DFT results

- PtAu2Cu3 in C2/m, neutral Cu vacancy (VCu) (next to 6 Au, 4 Cu and 2 Pt), 36-atom cell: HSE06 average DOS within approximately ±0.4 eV of the Fermi level 0.228 states/eV per atom
- Cr4ZrSe8 in P-3m1, no spin: r2SCAN average DOS within approximately ±0.4 eV of the Fermi level 1.188 states/eV per atom
- Co4ZnSi3 in R3, neutral Zn-on-Co antisite (next to 6 Co, 5 Si and 2 Zn), 32-atom cell: HSE06 average DOS within approximately ±0.4 eV of the Fermi level 0.124 states/eV per atom, spin polarization near E_F 14.42 %, net spin magnetisation per cell 7.005 Bohr magnetons, maximum spin magnetic moment on a single atom 1.036 Bohr magnetons
- Sc3NiAu2 in P4/mmm, Pt at the Ni position (PtNi), 1 in 4: AM05 average DOS within approximately ±0.4 eV of the Fermi level 0.822 states/eV per atom
- MoMnInC in P-3m1, Mg at the Mn position (MgMn), 1 in 8: r2SCAN average DOS within approximately ±0.4 eV of the Fermi level 0.470 states/eV per atom, spin polarization near E_F -4.55 %, net spin magnetisation per cell 15.4 Bohr magnetons, maximum spin magnetic moment on a single atom 2.644 Bohr magnetons
- MgRh2NiC in P4/mmm: optB88-vdW (remark: doubtful: the average over energy may be far from the value at the Fermi level itself, and can even change the other way) average DOS within approximately ±0.4 eV of the Fermi level 0.419 states/eV per atom
- Cd4MnPd5 in P4/mmm, spins alternating (100) planes: HSE06 average DOS within approximately ±0.4 eV of the Fermi level 0.261 states/eV per atom, maximum spin magnetic moment on a single atom 4.514 Bohr magnetons
- Mg2FeGa3 in P63/mmc: r2SCAN average DOS within approximately ±0.4 eV of the Fermi level 0.377 states/eV per atom, spin polarization near E_F -29.26 %, maximum spin magnetic moment on a single atom 2.274 Bohr magnetons
- NbW2Mo9 in Immm, +1.5% biaxial strain in the (010) plane: optB88-vdW average DOS within approximately ±0.4 eV of the Fermi level 0.615 states/eV per atom
- Pt2Ni12Si7 in P-6, Co at the Ni position (CoNi) (site 4 of 4), 4.17% Co: SOGGA average DOS within approximately ±0.4 eV of the Fermi level 0.476 states/eV per atom, spin polarization near E_F -4.64 %, net spin magnetisation per cell 0.680 Bohr magnetons, maximum spin magnetic moment on a single atom 0.547 Bohr magnetons
- PdAu2Sn3 in R-3c: WC average DOS within approximately ±0.4 eV of the Fermi level 0.368 states/eV per atom
- MnCo3Ga2 in P-3m1, neutral Co vacancy (next to 4 Ga and 4 Mn), 36-atom cell: PBEsol average DOS within approximately ±0.4 eV of the Fermi level 0.705 states/eV per atom, spin polarization near E_F 32.84 %, net spin magnetisation per cell 24.41 Bohr magnetons, maximum spin magnetic moment on a single atom 2.988 Bohr magnetons